Computed values

We ran r²SCAN+rVV10 on Bi2N2Se3 (P-1) and found that its closest N–N contact distance is 1.09 Å and its distance between the nearest bismuth and selenium atoms is 2.70 Å. When SrSnSb (P4/nmm) is calculated with r²SCAN+rVV10, the distance between the nearest tin and antimony atoms is 2.75 Å and the distance between the nearest strontium and antimony atoms is 3.28 Å. We ran r²SCAN+rVV10 on CaCuScTe3 (Pnma) and found that its distance between the nearest copper and tellurium atoms is 2.57 Å, its distance between the nearest scandium and tellurium atoms is 2.91 Å and its distance between the nearest calcium and tellurium atoms is 3.22 Å. When Y5AlTe4 (I4/m) is calculated with r²SCAN+rVV10, the distance between the nearest yttrium and aluminum atoms is 2.90 Å and the distance between the nearest yttrium and tellurium atoms is 3.06 Å. We ran r²SCAN+rVV10 on Cm6IrCl11 (C2/m) and found that its minimum Cm–Ir interatomic distance is 2.54 Å and its minimum Cm–Cl interatomic distance is 2.78 Å. We ran r²SCAN on CaCo3Ga2 (P6/mmm) and found that its distance between the nearest cobalt and gallium atoms is 2.50 Å and its distance between the nearest calcium and gallium atoms is 2.94 Å. When BiSb2Se4 (Cmcm) is calculated with r²SCAN+rVV10, the distance between the nearest antimony and selenium atoms is 2.78 Å and the distance between the nearest bismuth and selenium atoms is 2.82 Å. When Ti2WPd (P4/mmm) is calculated with r²SCAN, the distance between the nearest titanium and tungsten atoms is 2.70 Å and the distance between the nearest titanium and palladium atoms is 2.77 Å. When ZnMoF6 (C2/m) is calculated with r²SCAN+U, the distance between the nearest molybdenum and fluorine atoms is 1.94 Å and the distance between the nearest zinc and fluorine atoms is 1.97 Å. When C12H9NO4 (P-1) is calculated with r²SCAN+rVV10, the distance between the nearest carbon and hydrogen atoms is 1.08 Å, the distance between the nearest carbon and oxygen atoms is 1.21 Å, the closest C–C contact distance is 1.33 Å and the distance between the nearest carbon and nitrogen atoms is 1.41 Å. When Y6Ni2Cu (Immm) is calculated with r²SCAN, the closest Ni–Ni contact distance is 2.27 Å, the distance between the nearest yttrium and nickel atoms is 2.72 Å and the distance between the nearest yttrium and copper atoms is 2.96 Å. When ZrSn (Pnma) is calculated with r²SCAN, the distance between the nearest zirconium and tin atoms is 2.90 Å. When RbTc(PO4)2 (C2/m) is calculated with r²SCAN, the distance between the nearest phosphorus and oxygen atoms is 1.48 Å, the distance between the nearest technetium and oxygen atoms is 1.93 Å and the distance between the nearest rubidium and oxygen atoms is 2.95 Å. We ran r²SCAN+rVV10 on La3N (P6_3/mcm) and found that its distance between the nearest lanthanum and nitrogen atoms is 2.55 Å. When KAgCo2Cl6 (C2/c) is calculated with r²SCAN+U+rVV10, the distance between the nearest cobalt and chlorine atoms is 2.24 Å, the distance between the nearest silver and chlorine atoms is 2.69 Å and the distance between the nearest potassium and chlorine atoms is 3.11 Å. We ran r²SCAN on Li3Ce2YSe6 (C2/m) and found that its distance between the nearest lithium and selenium atoms is 2.80 Å, its distance between the nearest yttrium and selenium atoms is 2.87 Å and its distance between the nearest cerium and selenium atoms is 2.97 Å. When PdInSn2 (P2_1/m) is calculated with r²SCAN, the distance between the nearest palladium and tin atoms is 2.79 Å and the distance between the nearest palladium and indium atoms is 2.91 Å. When V6NiAu (Pm-3) is calculated with r²SCAN, the closest V–V contact distance is 2.31 Å, the distance between the nearest vanadium and nickel atoms is 2.65 Å and the distance between the nearest vanadium and gold atoms is 2.68 Å. When HgAsBr (P21/m) is calculated with r²SCAN+rVV10, the closest As–As contact distance is 2.50 Å, the distance between the nearest mercury and arsenic atoms is 2.52 Å and the distance between the nearest mercury and bromine atoms is 2.77 Å. We ran r²SCAN on Zr11Co4Al9 (Cmmm) and found that its distance between the nearest zirconium and cobalt atoms is 2.59 Å, its distance between the nearest cobalt and aluminum atoms is 2.69 Å, its closest Al–Al contact distance is 2.73 Å and its distance between the nearest zirconium and aluminum atoms is 2.89 Å. We ran r²SCAN on CaYZnIn (P4mm) and found that its distance between the nearest yttrium and zinc atoms is 3.07 Å, its distance between the nearest calcium and zinc atoms is 3.20 Å and its distance between the nearest yttrium and indium atoms is 3.26 Å. When Fe4ZnAl5 (Pmmm) is calculated with r²SCAN, the distance between the nearest iron and aluminum atoms is 2.53 Å and the distance between the nearest zinc and aluminum atoms is 2.65 Å. When YHfCu2Ga2 (P-6m2) is calculated with r²SCAN, the distance between the nearest copper and gallium atoms is 2.45 Å, the distance between the nearest hafnium and copper atoms is 2.79 Å and the distance between the nearest yttrium and gallium atoms is 3.08 Å. When Y6In5Sn (Immm) is calculated with r²SCAN, the distance between the nearest yttrium and indium atoms is 3.22 Å and the distance between the nearest yttrium and tin atoms is 3.23 Å. When La2PtCuAs2O2 (P-4m2) is calculated with r²SCAN, the distance between the nearest lanthanum and oxygen atoms is 2.40 Å, the distance between the nearest copper and arsenic atoms is 2.46 Å and the distance between the nearest platinum and arsenic atoms is 2.46 Å. When ZnIn2Ga8 (P4/mmm) is calculated with r²SCAN, the distance between the nearest zinc and gallium atoms is 2.61 Å, the closest Ga–Ga contact distance is 2.74 Å and the distance between the nearest indium and gallium atoms is 3.00 Å. We ran r²SCAN on Sr3Pt2Si4 (C2/m) and found that its distance between the nearest platinum and silicon atoms is 2.35 Å and its distance between the nearest strontium and silicon atoms is 3.31 Å. When MgAg6Zn6 (Immm) is calculated with r²SCAN, the closest Zn–Zn contact distance is 2.56 Å, the distance between the nearest silver and zinc atoms is 2.69 Å and the distance between the nearest magnesium and silver atoms is 3.03 Å. We ran r²SCAN+U on CaNiOs2O8 (Cmmm) and found that its distance between the nearest osmium and oxygen atoms is 1.80 Å, its distance between the nearest nickel and oxygen atoms is 2.04 Å and its distance between the nearest calcium and oxygen atoms is 2.24 Å. When Cs2CuI2Cl4 (I4/mmm) is calculated with r²SCAN+rVV10, the distance between the nearest copper and chlorine atoms is 2.26 Å, the closest I–I contact distance is 2.73 Å and the distance between the nearest cesium and chlorine atoms is 3.66 Å. We ran r²SCAN on Y4ZrP5 (I4/mmm) and found that its distance between the nearest zirconium and phosphorus atoms is 2.68 Å and its distance between the nearest yttrium and phosphorus atoms is 2.76 Å. When La6Co13Sn (I4/mcm) is calculated with r²SCAN, the closest Co–Co contact distance is 2.36 Å, the distance between the nearest lanthanum and cobalt atoms is 3.04 Å and the distance between the nearest lanthanum and tin atoms is 3.40 Å.